Computed values

Q: What does r2SCAN with spin–orbit coupling give for BaMnV2O8 (P-3)?
A: The μ₀M_spin is 0.21 T.

Task: estimate the r2SCAN with spin–orbit coupling result for Mn3Pd12Ga (P4/mmm).
Answer: μ₀M_spin 0.73 T